Formula & Space group & Theory & Result \\
\hline
KPrPd$_{6}$O$_{8}$ & Pm$\bar{3}$ & r²SCAN & unit cell volume (16 atoms) 199.7 Å³; volume per atom 12.48 Å³ \\
monoclinic Mo$_{8}$O$_{23}$ & P2/c & r²SCAN+U & unit cell volume (Z = 2) 890.3 Å³ \\
HfZrO4 & P21 & PET-OMat-S+D3(BJ) (machine-learned potential) & unit cell volume 139.6 Å³; number of atoms in the cell 12; volume per atom 11.63 Å³ \\
BST50 & Fm$\bar{3}$m & PBE+U & unit cell volume (40 atoms) 511.8 Å³ \\
Cu$_{3}$Al$_{2}$InSe$_{6}$ & C2 & HSE06+D3 & unit cell volume (24 atoms) 534.7 Å³; volume per atom 22.28 Å³ \\
BaHfSnTe5 & Pmc2_1, #26 & r²SCAN & unit cell volume (64 atoms) 2336 Å³ \\
copper(II) ferrite & P4$_{1}$22 & r²SCAN & unit cell volume 292.0 Å³; number of atoms in the cell 28 \\
wurtzite ZnTe & P63mc & GGA-PBEsol & unit cell volume 111.8 Å³; number of formula units Z 2 \\
Hg$_{5}$S$_{4}$Se & I$\bar{4}$m2 & LAK & unit cell volume 567.4 Å³; number of formula units Z 2 \\
Mg$_{8}$Au$_{2}$Cu$_{4}$AlGa & P2/m & PET-OMat-S (machine-learned potential) & unit cell volume (16 atoms) 271.7 Å³ \\
Sb$_{2}$Se$_{2}$S & R3m & rev-vdW-DF2 & unit cell volume (hexagonal axes, 15 atoms) 393.0 Å³; volume per atom 26.20 Å³ \\
LaRhCo2 & R-3m & SevenNet-0 (machine-learned potential) & unit cell volume (hexagonal axes, 12 atoms) 219.9 Å³; volume per atom 18.32 Å³ \\
Nb6MnAl2 & P-62m & r²SCAN & unit cell volume (9 atoms) 153.0 Å³; volume per atom 17.00 Å³ \\
Pr3Ni13B2 & P6/mmm & r²SCAN & unit cell volume 236.5 Å³; number of formula units Z 1; volume per atom 13.14 Å³ \\
NaYbSe$_{2}$ & P6$_{3}$/mmc & HSE06 & unit cell volume 200.3 Å³; number of atoms in the cell 8 \\
AgAu$_{2}$ & I4/mmm & GGA-PBEsol & unit cell volume 102.1 Å³; number of atoms in the cell 6 \\
ScHf$_{2}$Zr$_{8}$ & P$\bar{1}$ & r²SCAN & unit cell volume 257.0 Å³; number of formula units Z 1; volume per atom 23.36 Å³ \\
LiNiAsO4 & Pnma & r²SCAN+U & unit cell volume 295.7 Å³; number of atoms in the cell 28 \\
Rb$_{3}$KMg$_{2}$Cl$_{8}$ & P$\bar{3}$m1 & r²SCAN+rVV10 & unit cell volume (14 atoms) 445.8 Å³ \\
In$_{3}$PAs$_{2}$ & P3m1 & GGA-PBEsol & unit cell volume (Z = 1) 163.6 Å³; volume per atom 27.26 Å³ \\
MnPa$_{2}$SeS$_{4}$ & C2/m & r²SCAN & unit cell volume 338.2 Å³; number of formula units Z 2 \\
CdMgSTe & P3m1 & PET-OMat-S+D3(BJ) (machine-learned potential) & unit cell volume 228.6 Å³; number of formula units Z 2 \\
Fe$_{5}$Ga$_{2}$Ge & I4/mmm & SevenNet-0 (machine-learned potential) & unit cell volume 194.9 Å³; number of atoms in the cell 16 \\
tungsten triselenide & Pm$\bar{3}$m & r²SCAN & unit cell volume (Z = 1) 118.0 Å³ \\